{"compound": "MgCd5S4Te2", "space_group": "P3m1", "method": "LDA", "remark": "doubtful: it includes the strain energy of another functional's geometry", "formation energy [eV per atom]": -0.66}
{"compound": "Bi2Ti2CaO", "space_group": "P4/mmm", "method": "r²SCAN", "slope of ln(magnetic moment) vs. ln(volume)": 2.19, "modulus of hydrostatic compression [GPa]": 68.4}